Calculated properties

| Formula | Space group | Theory | Remark | Result |
|---|---|---|---|---|
| SrHg3Ti4O12 | R-3 | DFT (r2SCAN) | - | volume of the unit cell (hexagonal axes) 1393 Å³; number of formula units Z 6 |
| LiMnSb | P4/nmm | DFT (r2SCAN) | not the ground state; doubtful | conventional cell volume 140.8 Å³; number of formula units Z 2 |